Computed values

Q: What does r²SCAN+rVV10 give for C18H20O8P2Pb (C2)?
A: The volume of the conventional unit cell (98 atoms) is 949.6 Å³ and the volume per atom is 9.690 Å³.